First-principles data

[r2SCAN] ZrTa₂Mn₉ (R3̄m, no. 166): energy above hull = 66 meV/atom, cohesive energy = 4.24 eV/atom, states at Fermi level = 0.60 per eV per atom, unenhanced Sommerfeld coefficient = 17.0 mJ/(mol K²), density = 8.95 g/cm³, formation energy with spin-orbit coupling = -0.023 eV/atom
[r2SCAN] EuPdGa3 (Cmcm): energy above hull = 0.0 meV/atom, cohesive energy = 3.68 eV/atom, states at Fermi level = 0.40 per eV per atom, unenhanced Sommerfeld coefficient = 4.65 mJ/(mol K²), density = 8.00 g/cm³
[r2SCAN] La₂RhSn₈ (P4/mmm, no. 123): energy above hull = 41 meV/atom, cohesive energy = 4.07 eV/atom, states at Fermi level = 0.32 per eV per atom, unenhanced Sommerfeld coefficient = 8.4 mJ/(mol K²), density = 7.78 g/cm³, formation energy with spin-orbit coupling = -0.492 eV/atom
[r2SCAN] La₅Au₂C₂ (Pbam, no. 55): energy above hull = 0.0 meV/atom, cohesive energy = 5.19 eV/atom, states at Fermi level = 0.72 per eV per atom, unenhanced Sommerfeld coefficient = 15.30 mJ/(mol K²), density = 7.79 g/cm³, formation energy with spin-orbit coupling = -0.567 eV/atom
[r2SCAN] Ag₃Au₄Al (P4/mmm, no. 123): energy above hull = 16 meV/atom, cohesive energy = 3.39 eV/atom, states at Fermi level = 0.25 per eV per atom, unenhanced Sommerfeld coefficient = 4.72 mJ/(mol K²), density = 13.86 g/cm³, formation energy with spin-orbit coupling = -0.156 eV/atom
[r2SCAN] Y2Mn17C3 (R3): energy above hull = 26 meV/atom, cohesive energy = 4.00 eV/atom, states at Fermi level = 0.79 per eV per atom, unenhanced Sommerfeld coefficient = 40.9 mJ/(mol K²), density = 6.25 g/cm³
[r2SCAN] LaBiRu₂O₇ (Imma, no. 74): energy above hull = 15 meV/atom, cohesive energy = 5.32 eV/atom, states at Fermi level = 0.20 per eV per atom, unenhanced Sommerfeld coefficient = 5.1 mJ/(mol K²), density = 7.80 g/cm³, formation energy with spin-orbit coupling = -1.760 eV/atom
[r2SCAN+rVV10] CoCrTe₂ (P2₁/c, no. 14): energy above hull = 135 meV/atom, cohesive energy = 3.62 eV/atom, states at Fermi level = 0.14 per eV per atom, unenhanced Sommerfeld coefficient = 1.36 mJ/(mol K²), density = 6.37 g/cm³, formation energy with spin-orbit coupling = -0.178 eV/atom
[r2SCAN] Cu8Ge2Si (Immm): energy above hull = 63 meV/atom, cohesive energy = 3.94 eV/atom, states at Fermi level = 0.21 per eV per atom, unenhanced Sommerfeld coefficient = 5.4 mJ/(mol K²), density = 8.12 g/cm³
[r2SCAN] Ca₃Pd₃Pt (Cmcm, no. 63): energy above hull = 72 meV/atom, cohesive energy = 4.18 eV/atom, states at Fermi level = 0.42 per eV per atom, unenhanced Sommerfeld coefficient = 6.93 mJ/(mol K²), density = 6.91 g/cm³, formation energy with spin-orbit coupling = -0.700 eV/atom
[r2SCAN] SrIn₂ (Imma, no. 74): energy above hull = 25 meV/atom, cohesive energy = 2.79 eV/atom, states at Fermi level = 0.28 per eV per atom, unenhanced Sommerfeld coefficient = 2.01 mJ/(mol K²), density = 5.88 g/cm³
[r2SCAN] Hf₂Ni₂Ir₂ZnAl (P4̄m2, no. 115): energy above hull = 58 meV/atom, cohesive energy = 5.89 eV/atom, states at Fermi level = 0.46 per eV per atom, unenhanced Sommerfeld coefficient = 8.64 mJ/(mol K²), density = 13.36 g/cm³, formation energy with spin-orbit coupling = -0.725 eV/atom
[r2SCAN] Lu₂Ni₁₂P₇ (P6̄, no. 174): energy above hull = 0.0 meV/atom, cohesive energy = 5.00 eV/atom, states at Fermi level = 0.47 per eV per atom, unenhanced Sommerfeld coefficient = 23.5 mJ/(mol K²), density = 8.39 g/cm³
[r2SCAN] La3NiCu3 (Imm2): energy above hull = 16 meV/atom, cohesive energy = 4.21 eV/atom, states at Fermi level = 0.79 per eV per atom, unenhanced Sommerfeld coefficient = 13.02 mJ/(mol K²), density = 6.89 g/cm³
[r2SCAN] HfZrFeRh (F4̄3m, no. 216): energy above hull = 79 meV/atom, cohesive energy = 6.02 eV/atom, states at Fermi level = 0.44 per eV per atom, unenhanced Sommerfeld coefficient = 4.12 mJ/(mol K²), density = 10.54 g/cm³, formation energy with spin-orbit coupling = -0.487 eV/atom
[r2SCAN] CaIrZn₃ (Cmcm, no. 63): energy above hull = 100 meV/atom, cohesive energy = 3.03 eV/atom, states at Fermi level = 0.51 per eV per atom, unenhanced Sommerfeld coefficient = 6.00 mJ/(mol K²), density = 7.91 g/cm³, formation energy with spin-orbit coupling = -0.302 eV/atom
[r2SCAN] Pt₇AlSn₂ (I4/mmm, no. 139): energy above hull = 66 meV/atom, cohesive energy = 5.49 eV/atom, states at Fermi level = 0.48 per eV per atom, unenhanced Sommerfeld coefficient = 11.4 mJ/(mol K²), density = 15.46 g/cm³, formation energy with spin-orbit coupling = -0.468 eV/atom
[r2SCAN] FeCo₆ (R3̄m, no. 166): energy above hull = 10 meV/atom, cohesive energy = 4.77 eV/atom, states at Fermi level = 0.90 per eV per atom, unenhanced Sommerfeld coefficient = 14.91 mJ/(mol K²), density = 8.76 g/cm³
[r2SCAN] ScFeGe (P4/nmm): energy above hull = 4 meV/atom, cohesive energy = 4.78 eV/atom, states at Fermi level = 0.53 per eV per atom, unenhanced Sommerfeld coefficient = 3.78 mJ/(mol K²), density = 5.78 g/cm³
[r2SCAN] Sr₂AgZn₇ (P4̄m2, no. 115): energy above hull = 38 meV/atom, cohesive energy = 1.90 eV/atom, states at Fermi level = 0.51 per eV per atom, unenhanced Sommerfeld coefficient = 12.1 mJ/(mol K²), density = 6.02 g/cm³
[r2SCAN+U] Ca₄Mn₃SbO₁₂ (P1̄, no. 2): energy above hull = 18 meV/atom, states at Fermi level = 0.09 per eV per atom, unenhanced Sommerfeld coefficient = 4.2 mJ/(mol K²), density = 4.83 g/cm³, formation energy with spin-orbit coupling = -2.532 eV/atom
[r2SCAN] BaMg₃Ag₂ (C2/m, no. 12): energy above hull = 33 meV/atom, cohesive energy = 2.32 eV/atom, states at Fermi level = 0.50 per eV per atom, unenhanced Sommerfeld coefficient = 7.02 mJ/(mol K²), density = 4.46 g/cm³
[r2SCAN] inverse perovskite Ca₃SnN: energy above hull = 0.0 meV/atom, cohesive energy = 3.81 eV/atom, states at Fermi level = 0.60 per eV per atom, unenhanced Sommerfeld coefficient = 7.10 mJ/(mol K²), density = 3.60 g/cm³, formation energy with spin-orbit coupling = -0.950 eV/atom
[r2SCAN] TiNbAl₆ (P4/mmm, no. 123): energy above hull = 7 meV/atom, cohesive energy = 4.54 eV/atom, states at Fermi level = 0.26 per eV per atom, unenhanced Sommerfeld coefficient = 4.96 mJ/(mol K²), density = 4.00 g/cm³